Task: estimate the r2SCAN+rVV10 result for C14H16MnN2O6 (P21/c).
Answer: electron mass within layers 6.0 m_e, electron density of states mass 3.7 m_e, effective density of conduction states at 300 K 1.8e+20 per cm³, distance to the next conduction band of its spin 0.00 eV, distance to the conduction bottom of the other spin 0.13 eV and hole mass within layers 48 m_e

Q: What does r2SCAN+U+rVV10 give for F19 O5 V6 (P1, #1)?
A: The electron mass within layers is 6.0 m_e, the electron density of states mass is 15 m_e, the effective density of conduction states at 300 K is 1.4e+21 per cm³, the distance to the next conduction band of its spin is 0.00 eV, the hole mass is 28 m_e and the hole mass within layers is 19 m_e.

Task: estimate the r2SCAN+rVV10 result for Ge1 Se1 Te3 Zr1 (Cmc2₁, #36).
Answer: electron mass within layers 0.46 m_e, electron density of states mass 0.97 m_e, effective density of conduction states at 300 K 2.4e+19 per cm³, distance to the next conduction band 0.00 eV, hole mass 0.62 m_e and hole mass within layers 0.62 m_e

Task: estimate the r2SCAN+rVV10 result for MnPS3 (C2/m).
Answer: electron mass within layers 0.83 m_e, electron density of states mass 2.6 m_e, effective density of conduction states at 300 K 1e+20 per cm³, distance to the next conduction band of its spin 0.53 eV, hole mass 2.2 m_e and hole mass within layers 2.6 m_e